Computed values

Formula & Symmetry & Functional & Energy above the convex hull [meV atom⁻¹] & Cohesive energy of the solid [eV per atom] & ρ [g cm⁻³] & ΔH$_{f}$ (incl. SOC) [eV per atom] \\
\hline
ordered LiTa$_{0.5}$Nb$_{0.5}$S$_{2}$ & P$\bar{6}$m2, hexagonal & r2SCAN & 0.0 & 5.15 & 5.48 & -1.472 \\